Simulation summary

formula  symmetry  theory  remark  result
AlTaNi2  P4/mmm  HSE06  -  volume of the unit cell (4 atoms) 51.30 Å³
Mo2 O11 V2  P-1  r²SCAN+rVV10  -  volume of the unit cell 197.8 Å³; number of atoms in the cell 15; volume per atom 13.19 Å³
Be15 Ni8 Ti6  Fm-3m  r2SCAN  -  volume of the unit cell (116 atoms) 1186 Å³
Pd7Cd  Fm-3m  GFN1-xTB (tight binding)  -  volume of the unit cell (Z = 4) 509.4 Å³; volume per atom 15.92 Å³
Mg1 O2 Sn1  I4mm  HSE06+D3  -  volume of the unit cell (Z = 2) 133.2 Å³; volume per atom 16.65 Å³
Gd2CuO4 (gadolinium copper oxide)  I4/mmm  PET-OMat-S (machine-learned potential)  -  volume of the unit cell (Z = 2) 182.5 Å³
Li2 Nb1 Ni3 O8  P63mc  PBE  -  volume of the unit cell (28 atoms) 280.2 Å³
Ga1 In1 O3  R-3  PBEsol  -  volume of the unit cell (hexagonal axes, 30 atoms) 335.0 Å³
Ga1 N7 Sc4 Y2  I4mm  PET-OMAD-S+D3(BJ) (machine-learned potential)  -  volume of the unit cell (28 atoms) 327.3 Å³
Be1 S4 Zn3  R3m  r2SCAN  -  volume of the unit cell (hexagonal axes, 24 atoms) 439.0 Å³
SO3 (sulfur(VI) oxide)  P21/c  r²SCAN+D3(BJ)  -  volume of the unit cell (Z = 4) 207.5 Å³
C1 N3 Zr4  R-3m  PET-OMAD-S (machine-learned potential)  -  volume of the unit cell (hexagonal axes) 288.6 Å³; number of atoms in the cell 24
Cr1 Hf1 O5  Pm  MACE-MPA-0 (machine-learned potential)  doubtful: it relaxed to a cell whose proportions differ from the given one's by over 8%  volume of the unit cell (7 atoms) 92.59 Å³
Ba8 La1 N10 Y1  P4  MACE-MPA-0 (machine-learned potential)  -  volume of the unit cell 443.3 Å³; number of formula units Z 1
Ca(OH)Br·H2O  Pmm2  r²SCAN+D3  -  volume of the unit cell (Z = 1) 92.26 Å³
Co2 Si2 Zr1  I4/mmm  PBEsol  -  volume of the unit cell (Z = 2) 131.2 Å³
Al1 Ga1 Te5  Cmc21  rev-vdW-DF2  -  volume of the unit cell (28 atoms) 902.0 Å³; volume per atom 32.22 Å³
Mn5Al2Ge  I4/mmm  r2SCAN  -  volume of the unit cell 220.0 Å³; number of formula units Z 2
Cu1 In1 Mg1  P4/nmm  AM05  -  volume of the unit cell 112.2 Å³; number of atoms in the cell 6
C2 Ge1 Pb3  P21  PBE  -  volume of the unit cell 279.5 Å³; number of atoms in the cell 12; volume per atom 23.29 Å³
Ag1 Al5 Ni4  P4/mmm  PBEsol  -  volume of the unit cell 125.5 Å³; number of atoms in the cell 10; volume per atom 12.55 Å³
Ti3N4 (trititanium tetranitride)  R-3m  r2SCAN  -  volume of the unit cell (hexagonal axes, 21 atoms) 208.9 Å³
Ba4N2FI  R-3m  HSE06  -  volume of the unit cell (hexagonal axes) 652.0 Å³; number of formula units Z 3
Ge1 Si3 Ta2 Ti2  Pm  PET-MAD-S 1.6 (machine-learned potential)  -  volume of the unit cell (8 atoms) 125.8 Å³; volume per atom 15.72 Å³
MgLa2O4  I4/mmm  PBE  -  volume of the unit cell 193.9 Å³; number of formula units Z 2
Tm2GeO5  P21/c  HSE06  -  volume of the unit cell (Z = 4) 413.8 Å³
Cu1 Mg1 P1  P63mc  OFR2  -  volume of the unit cell (Z = 2) 87.99 Å³; volume per atom 14.67 Å³
ZrGeO4 (zirconium orthogermanate)  I41/amd  PET-OMat-S+D3(BJ) (machine-learned potential)  -  volume of the unit cell 285.5 Å³; number of atoms in the cell 24
perovskite LaNiO3  R-3c  r2SCAN  -  volume of the unit cell (hexagonal axes) 337.8 Å³; number of atoms in the cell 30
As4 H4 In4 K1 Rb3  R3m  PET-OMAD-S (machine-learned potential)  -  volume of the unit cell (hexagonal axes, 48 atoms) 1225 Å³; volume per atom 25.53 Å³
Al1 Cu2 Ru1  Pmmm  PET-OMAD-S (machine-learned potential)  -  volume of the unit cell (4 atoms) 49.55 Å³
Hf1 N32 Sr32 V7  P1  HSEsol  -  volume of the unit cell 1308 Å³; number of formula units Z 1